Simulation summary

Crystal & Space group & Method & Remark & Result \\
\hline
TbLiGe & P$\bar{6}$2m, hexagonal & r2SCAN & - & energy above hull 0.0 meV/atom; states at Fermi level 0.04 per eV per atom; unenhanced Sommerfeld coefficient 0.27 mJ/(mol K²); density 6.43 g/cm³ \\
CrZnMg$_{6}$O$_{8}$ & P4/mmm, tetragonal & r²SCAN+U & - & energy above hull 111 meV/atom; states at Fermi level 0.06 per eV per atom; unenhanced Sommerfeld coefficient 2.2 mJ/(mol K²); density 4.26 g/cm³ \\
TiTaZrO$_{x}$ glass (Ti:Ta:Zr = 39:37:24) & - & r²SCAN+rVV10 & a learned potential made the glass & vibrational entropy at 300 K 2.25 k_B per atom; zero-point energy 72.3 meV/atom \\
Sn$_{2}$Mg$_{2}$Ca$_{2}$Ba & R$\bar{3}$m, rhombohedral & r2SCAN & - & energy above hull 87 meV/atom; cohesive energy 2.85 eV/atom; states at Fermi level 0.20 per eV per atom; unenhanced Sommerfeld coefficient 3.29 mJ/(mol K²); density 3.84 g/cm³; formation energy with spin-orbit coupling -0.548 eV/atom \\